MoAl5 (R32, no. 155) | r2SCAN meta-GGA | volume of the conventional unit cell (hexagonal axes, 18 atoms) 272.5 Å³
KAlTe2 (I-42d, no. 122) | HSE06 hybrid DFT | volume of the conventional unit cell 588.8 Å³ | number of formula units Z 4
PdNiGe2 (P21/m, no. 11) | DFT (PBEsol) | volume of the conventional unit cell (Z = 2) 116.1 Å³
CaC2-II (C2/c) | DFT (PBEsol) | volume of the conventional unit cell (Z = 4) 186.2 Å³
Na2TeO3 (P63, no. 173) | r2SCAN meta-GGA | volume of the conventional unit cell (12 atoms) 176.9 Å³ | volume per atom 14.74 Å³
SrAu2SiSe4 (I222, no. 23) | DFT (PBEsol) | volume of the conventional unit cell 405.7 Å³ | number of atoms in the cell 16 | volume per atom 25.36 Å³
Ni4AlPSe4 (R-3m, no. 166) | r2SCAN+rVV10 | volume of the conventional unit cell (hexagonal axes) 491.1 Å³ | number of formula units Z 3
half-Heusler LiMgP (F-43m) | DFT (PBEsol) | volume of the conventional unit cell 212.6 Å³ | number of atoms in the cell 12
Sr(IO3)2 (Aea2) | r2SCAN+rVV10 | volume of the conventional unit cell 552.6 Å³ | number of formula units Z 4
SrScAu2Ga2 (P-3m1, no. 164) | r2SCAN meta-GGA | volume of the conventional unit cell (6 atoms) 129.7 Å³ | volume per atom 21.61 Å³
MgGa2TeO6 (C2/c, no. 15) | r2SCAN meta-GGA | volume of the conventional unit cell (40 atoms) 479.2 Å³
YLu3O8 (Cm) | MACE-MPA-0 (machine-learned potential) | volume of the conventional unit cell (Z = 2) 299.4 Å³ | volume per atom 12.47 Å³
NaAgCl2 (P4/mmm, no. 123) | DFT (PBE) | volume of the conventional unit cell 89.98 Å³ | number of atoms in the cell 4
Cr5Ga (P-3m1, no. 164) | r2SCAN meta-GGA | volume of the conventional unit cell 79.50 Å³ | number of formula units Z 1 | volume per atom 13.25 Å³
Tl2CuFeCl6 (Fm-3m, no. 225) | r2SCAN+U+rVV10 | volume of the conventional unit cell 917.2 Å³ | number of atoms in the cell 40 | volume per atom 22.93 Å³
TiRh4In2Ga (P4/mmm, no. 123) | DFT (PBEsol) | volume of the conventional unit cell (Z = 1) 120.6 Å³